Within r2SCAN meta-GGA, hafnium(IV) oxide (Pbcn, orthorhombic) is found to have a magnetization M of 0.00 Bohr magnetons per atom. BiO6RuTi (P312, trigonal) was studied in r2SCAN meta-GGA, where its magnetization M equals 0.00 Bohr magnetons per atom.